CoMo₂ (I4/mcm) | DFT-r2SCAN | total magnetic moment: 0.00 μB/formula unit
Fe5SiAs (P4/mmm) | DFT (LDA) (remark: another spin order may be lower) | total magnetic moment: 8.03 μB/formula unit
Zn₂MgS₃ (Cmc2₁) | r²SCAN+rVV10 | total magnetic moment: 0.00 μB/formula unit
BiHg2TaF6 (C2/m) | r²SCAN+rVV10 | total magnetic moment: 0.53 μB/formula unit
Bi₂LuLiNa₂ (P-4m2) | r²SCAN+rVV10 | total magnetic moment: 0.00 μB/formula unit
NaKO (Fddd) | r²SCANh | total magnetic moment: 0.00 μB/formula unit
PtRhCs₄F₁₂ (P-3m1) | DFT-r2SCAN (remark: another spin order may be lower) | total magnetic moment: 1.00 μB/formula unit
BaRuFeO6 (P312) | rMS-RPBEl (remark: other calculations of this phase find no net moment) | total magnetic moment: 2.00 μB/formula unit
Nb₃Ta (Pm-3n) | DFT-r2SCAN | total magnetic moment: 0.00 μB/formula unit
Y2MgZn (P4/mmm) | DFT-r2SCAN | total magnetic moment: 0.45 μB/formula unit
Co₈Fe (I4/mmm) | DFT-r2SCAN | total magnetic moment: 17.44 μB/formula unit
γ-copper molybdate (P-1) | DFT-HSE06 (remark: the magnetic order is undecided) | total magnetic moment: 0.00 μB/formula unit
Al₃AgSb₂Te₂ (P-4m2) | r²SCAN+rVV10 | total magnetic moment: 0.00 μB/formula unit
Ta₄Ag₃O₁₂ (Im-3) | DFT-r2SCAN | total magnetic moment: 1.00 μB/formula unit
CsIrCl5 (P2/c) | r²SCAN+rVV10 | total magnetic moment: 0.00 μB/formula unit
Ga₂ZnGe₂Te₂S (P-3m1) | r²SCAN+rVV10 | total magnetic moment: 0.00 μB/formula unit
Cd₅Te₄Se (I-4) | r²SCAN+rVV10 | total magnetic moment: 0.00 μB/formula unit
Sr2FeVO6 (P4/mmm) | PW91 (remark: other calculations of this phase find no net moment) | total magnetic moment: 2.95 μB/formula unit
Pb₂CaF₆ (P-3m1) | DFT-HSE06 | total magnetic moment: 0.00 μB/formula unit
CrZrAs (Pnma) | DFT-r2SCAN | total magnetic moment: 0.00 μB/formula unit
ScLiP (P-62m) | DFT-r2SCAN | total magnetic moment: 0.82 μB/formula unit
Tl₂Zr₂Sc₂C₃ (R-3m) | DFT-r2SCAN | total magnetic moment: 0.00 μB/formula unit
Y3Ta7O22 (P312) | DFT-HSE06 | total magnetic moment: 0.00 μB/formula unit
SnHgAg₂Te₄ (P-42m) | r²SCAN+rVV10 | total magnetic moment: 0.00 μB/formula unit